Simulation summary

Task: estimate the r²SCAN+rVV10 result for Cs3Ag2PdBr9 (No. 164).
Answer: width of the photon-energy range with hyperbolic dispersion 0.00 eV and avg. Im ε_inter for λ from 800 to 2500 nm 14

Task: estimate the DFT-r2SCAN result for Ag2Zn4Al3 (No. 12).
Answer: width of the photon-energy range with hyperbolic dispersion 0.00 eV and avg. Im ε_inter for λ from 800 to 2500 nm 72

Task: estimate the DFT-r2SCAN result for Sc6Ag5Ga (No. 65).
Answer: width of the photon-energy range with hyperbolic dispersion 0.00 eV and avg. Im ε_inter for λ from 800 to 2500 nm 21

Task: estimate the DFT-r2SCAN result for BaMgAgAl2 (No. 44).
Answer: width of the photon-energy range with hyperbolic dispersion 0.00 eV and avg. Im ε_inter for λ from 800 to 2500 nm 28

Q: What does DFT-r2SCAN give for LaSc3 (Imm2)?
A: The width of the photon-energy range with hyperbolic dispersion is 0.00 eV and the avg. Im ε_inter for λ from 800 to 2500 nm is 49.

Task: estimate the DFT-r2SCAN result for hexagonal yttrium disilicide.
Answer: width of the photon-energy range with hyperbolic dispersion 0.00 eV and avg. Im ε_inter for λ from 800 to 2500 nm 33

Q: What does DFT-r2SCAN give for Y3Mg4Cu2 (No. 12)?
A: The width of the photon-energy range with hyperbolic dispersion is 0.00 eV and the avg. Im ε_inter for λ from 800 to 2500 nm is 41.

Q: What does DFT-r2SCAN give for Sr3Pd3Ga2 (No. 63)?
A: The width of the photon-energy range with hyperbolic dispersion is 0.00 eV and the avg. Im ε_inter for λ from 800 to 2500 nm is 39.